{"compound": "C2H4K2N8O2", "space_group": "No. 14", "method": "r2SCAN+rVV10", "bulk over shear modulus": 2.64, "longitudinal sound speed [km/s]": 4.67, "transverse sound speed [km/s]": 2.34, "mean sound speed [km/s]": 2.63, "Debye temperature [K]": 348, "minimum lattice thermal conductivity [W/(m K)]": 1.0}
{"compound": "LiSH·H2O", "space_group": "C2/m", "method": "r2SCAN+rVV10", "bulk over shear modulus": 2.57, "longitudinal sound speed [km/s]": 5.00, "transverse sound speed [km/s]": 2.53, "mean sound speed [km/s]": 2.84, "Debye temperature [K]": 375, "minimum lattice thermal conductivity [W/(m K)]": 1.1}
{"compound": "TbNi4As2", "space_group": "No. 136", "method": "DFT-r2SCAN", "remark": "metallic, and in good metals electrons carry most of the heat", "bulk over shear modulus": 2.31, "longitudinal sound speed [km/s]": 5.23, "transverse sound speed [km/s]": 2.74, "mean sound speed [km/s]": 3.07, "Debye temperature [K]": 380, "minimum lattice thermal conductivity [W/(m K)]": 1.0}
{"compound": "C14H12CoF2O6", "space_group": "No. 14", "method": "r2SCAN+rVV10", "bulk over shear modulus": 2.54, "longitudinal sound speed [km/s]": 3.92, "transverse sound speed [km/s]": 1.99, "mean sound speed [km/s]": 2.23, "Debye temperature [K]": 312, "minimum lattice thermal conductivity [W/(m K)]": 0.97}
{"compound": "MgIn2Te2Se2", "space_group": "No. 5", "method": "r2SCAN+rVV10", "bulk over shear modulus": 2.00, "longitudinal sound speed [km/s]": 3.17, "transverse sound speed [km/s]": 1.74, "mean sound speed [km/s]": 1.94, "Debye temperature [K]": 182, "minimum lattice thermal conductivity [W/(m K)]": 0.37}
{"compound": "La4CoInSb", "space_group": "No. 63", "method": "DFT-r2SCAN", "remark": "metallic, and in good metals electrons carry most of the heat", "bulk over shear modulus": 2.01, "longitudinal sound speed [km/s]": 3.67, "transverse sound speed [km/s]": 2.01, "mean sound speed [km/s]": 2.24, "Debye temperature [K]": 211, "minimum lattice thermal conductivity [W/(m K)]": 0.43}
{"compound": "ordered Cs0.5Rb2.5Bi", "space_group": "No. 156", "method": "r2SCAN+rVV10", "bulk over shear modulus": 2.04, "longitudinal sound speed [km/s]": 2.11, "transverse sound speed [km/s]": 1.15, "mean sound speed [km/s]": 1.28, "Debye temperature [K]": 103, "minimum lattice thermal conductivity [W/(m K)]": 0.18}
{"compound": "Ba2ScRuO6", "space_group": "No. 225", "method": "DFT-r2SCAN", "bulk over shear modulus": 1.62, "longitudinal sound speed [km/s]": 6.78, "transverse sound speed [km/s]": 3.95, "mean sound speed [km/s]": 4.38, "Debye temperature [K]": 548, "minimum lattice thermal conductivity [W/(m K)]": 1.4}